First-principles data

Compound & Symmetry & Case & Theory & E$_{surf}$ [J m-2] \\
\hline
CuP$_{10}$ & P$\bar{1}$ & (1 0 0) face, terminated by 4 P over 3 P & r2SCAN+rVV10 & 0.36 \\